Crystal & Space group & Functional & Result \\
\hline
IrKAs & P4/nmm & r²SCAN & theoretical density 5.91 g/cm3; energy relative to the most stable decomposition products 13 meV/atom; atomization energy per atom 4.08 eV atom⁻¹; total density of states (TDOS) at EF 0.51 per eV per atom \\
MnNi2Mg2F10 & P4_2/mnm & r²SCAN+U & theoretical density 3.98 g/cm3 \\